{"compound": "CaGa4O7", "space_group": "C2/c, No. 15", "method": "r2SCAN0", "magnetic moment per atom [μB per atom]": 0.00}
{"compound": "Au3Sb", "space_group": "Pnma, No. 62", "method": "r2SCAN", "optical reflectivity R at 450 nm [%]": 66, "optical reflectivity R at 550 nm [%]": 70, "optical reflectivity R at 633 nm [%]": 73, "optical reflectivity R at 650 nm [%]": 73}